First-principles data

formula; space group; theory; average Cd vibrational frequency ωav [cm^-1]; average Te vibrational frequency ωav [cm^-1]; average Se vibrational frequency ωav [cm^-1]
trigonal ordered CdTe₀.₂Se₀.₈; P3m1; r2SCAN+rVV10; 99; 111; 144